Calculated properties

| Formula | Space group | Functional | Remark | Result |
|---|---|---|---|---|
| Ti4TaCrGe4 | P3m1 | GGA-PBEsol | another spin order may be lower | magnetic moment per formula unit 2.64 μB |
| Cs2FeAuCl6 | I4/mmm | r²SCAN+rVV10 | - | net magnetic moment per formula unit 0.00 μB |
| Tl3GdO4 | R-3m | r²SCAN | - | magnetic moment per formula unit 0.00 μB |
| RbYS2 | R-3m | r²SCAN | - | net magnetic moment per formula unit 0.00 μB |
| Bi8In3Nb4SbO28 | P2/m | HSE | - | total spin moment per formula unit 0.00 μB |
| Ru3GaGe2 | P-3m1 | r²SCAN | - | magnetic moment 0.00 μB per formula unit |
| beta-dizirconium oxide phosphate | - | r²SCAN+rVV10 | - | magnetic moment per formula unit 0.00 μB |
| Heusler Mn2VGa | Fm-3m | B3LYP | - | magnetic moment per formula unit 5.02 μB |